First-principles data

* Ni2Pd2GeSi (space group #99): PET-OMat-S (machine-learned potential) bulk modulus 170 GPa
* SmLiGe2 (space group #62): r2SCAN meta-GGA bulk modulus 63 GPa
* Sc2WC3 (space group Immm): r2SCAN meta-GGA bulk modulus 235 GPa
* Zr2TcAl (space group Fm-3m): r2SCAN meta-GGA bulk modulus 147 GPa
* CoCa2Si2 (space group #12): r2SCAN meta-GGA bulk modulus 59 GPa
* LiLa2O6As (space group #13): r2SCAN meta-GGA bulk modulus 106 GPa
* Ga2Zn6Ca (space group #123): r2SCAN meta-GGA bulk modulus 74 GPa
* NiTi2O10P2 (space group #14): r²SCAN+U bulk modulus 114 GPa
* PdHf4 (space group #139): r2SCAN meta-GGA bulk modulus 117 GPa
* A-site-ordered perovskite V4Cu3AgO12: r²SCAN+U bulk modulus 225 GPa
* Al10Ru2La (space group #63): r2SCAN meta-GGA bulk modulus 119 GPa
* NdLiGeO4 (space group #60): r2SCAN meta-GGA bulk modulus 137 GPa
* Fe6MgGe6 (space group #191): r2SCAN meta-GGA bulk modulus 127 GPa
* MgAuZn2Ge (space group I4mm): r2SCAN meta-GGA bulk modulus 82 GPa
* CuPo (space group #216): DFT (PBEsol) bulk modulus 57 GPa
* B7NSb6 (space group R3): DFT (PBEsol) bulk modulus 120 GPa